Calculated properties

DFT-r2SCAN predicts that the Ni-Ir-Ga compound NiIr3Ga4 (Im-3m, No. 229) has a volume of 13.6 Å³/atom. r²SCAN+U gives manganese fluoride (MnF3) (C2/c, No. 15) an E above hull of 0.0 meV/atom and a theoretical density of 3.67 g/cm3. Experiment gives it a density of 3.701 g/cm³ (monoclinic, VF3 type, powder, 291 K, X-ray diffraction). DFT-r2SCAN predicts that the Ta-Mn-Ni compound Ta4MnNi (I422, No. 97) has a Ta 5d projected DOS at the Fermi level (states/eV per Ta atom) of 0.72, a Mn 3d projected DOS at the Fermi level (states/eV per Mn atom) of 0.73 and a Ni 3d projected DOS at the Fermi level (states/eV per Ni atom) of 0.40. r²SCAN+U+rVV10 gives Tl3Mn2Br3Cl4 (Immm, No. 71) an electron m* (∥ a) of 0.32 m0 and an effective electron mass in the b direction of 0.49 m0. DFT-HSE06 predicts that barium magnesium ruthenium oxide (BaMgRu2O8) (I-4, No. 82) (remark: doubtful: it includes the strain energy of another functional's geometry) has a mixing energy relative to BaRuO4 and MgRuO4 in the I41/a structure of 116.2 meV/atom. r²SCAN+rVV10 predicts that Bi2CuScSe5 (Cmc21) has an electric field gradient Vzz at Cu of 1.01 ×10²¹ V/m², a Cu quadrupolar asymmetry parameter ηQ of 0.91, an abs(CQ) for Cu of 5.36 MHz, a highest-frequency Cu NQR line of 3.03 MHz, an electric field gradient Vzz at Sc of 0.79 ×10²¹ V/m² and a Sc quadrupolar asymmetry parameter ηQ of 0.49. r²SCAN+rVV10 predicts that P4mm BaTiO3(100) covered by Immm K2PtS2(011) has a work of separation (WoS) of 0.55 J/m², a shortest interatomic distance across the interface of 2.73 Å and an interface dipole barrier of -1.36 eV. r²SCAN + SOC gives electrons in CaMg2P2 (P-3m1) a maximum PF/τ at 300 K of 19 ×10¹⁰ W/(m K² s), a maximum PF/τ at 600 K of 48 ×10¹⁰ W/(m K² s) and a maximum PF/τ at 900 K of 79 ×10¹⁰ W/(m K² s).